Computed values

compound  symmetry  case  method  result
MgAg$_{2}$GeTe$_{4}$  I$\bar{4}$2m  electrons as charge carriers  HSE06 with spin–orbit coupling  300 K Seebeck coefficient when doped to 1e+18 carriers per cubic centimeter -248 uV/K; 300 K Seebeck coefficient when doped to 1e+19 carriers per cubic centimeter -135 uV/K; 300 K Seebeck coefficient when doped to 1e+20 carriers per cubic centimeter -78 uV/K; 300 K Seebeck coefficient when doped to 1e+21 carriers per cubic centimeter -28 uV/K
PaBi$_{3}$Tl$_{3}$S$_{8}$  R$\bar{3}$m  -  r2SCAN+rVV10  computed minimum direct band gap 0.38 eV; computed band gap with SOC 0.00 eV